Calculated properties

Sr2Mn2CmO7 (I4/mmm, no. 139) was studied in r2SCAN+U, where its total DOS at the Fermi energy calculated with SOC equals 0.07 per eV per atom.